Computed values

At the DFT-r2SCAN level, amorphous Ca-Mg (30 at.% Mg, balance Ca) (remark: a learned potential made the glass) shows a Kubo-Greenwood resistivity at 300 K of 61.7 μΩ cm.
At the DFT-r2SCAN level, amorphous Ti0.59Mo0.27Pd0.14 (remark: a learned potential made the glass) shows a Kubo-Greenwood resistivity at 300 K of 156 μΩ cm.